Simulation summary

- YAlO3 in Pnma: rMS-RPBEl volume of the unit cell (20 atoms) 208.8 Å³
- NiPtGe2Si2 in R-3m, #166: DFT (PBEsol) unit cell volume (hexagonal axes) 281.0 Å³, number of formula units Z 3
- Ti7B10C2 in Immm, #71: DFT (r2SCAN) volume of the conventional unit cell (Z = 2) 329.1 Å³
- In3BN2P2 in Pm, #6: DFT (r2SCAN) cell volume V (Z = 1) 134.8 Å³